Simulation summary

According to HSE06, SnSi9 [#12] has a theoretical smallest direct gap of 0.78 eV and a theoretical SOC-corrected band gap of 0.69 eV.

According to HSE06, strontium magnesium fluoride [#4] has a theoretical smallest direct gap of 9.04 eV.